Compound  Symmetry  System  Functional  Remark  E_form at the VBM (q = +2) [eV]
Cu2InAlSe4  I-42m  In on the Cu site (In_Cu), defect formation energy minimized over growth conditions  r2SCAN with HSE06 band edges  further charges may be stable  -0.39